Calculated properties

Task: estimate the HSE result for CaMgGe (P4/nmm).
Answer: conventional cell volume (Z = 2) 142.9 Å³

Task: estimate the r²SCAN result for BaFe2Ge2 (I4/mmm).
Answer: conventional cell volume (Z = 2) 216.9 Å³